{"compound": "bromellite (beryllium oxide)", "system": "B on the Be site paired with Li on the Be site", "method": "r²SCAN", "metastable acceptor level (0/-1) above Ev [eV]": 7.70, "metastable double acceptor level (-1/-2) above Ev [eV]": 6.62, "metastable triple acceptor level (-2/-3) above Ev [eV]": 8.56}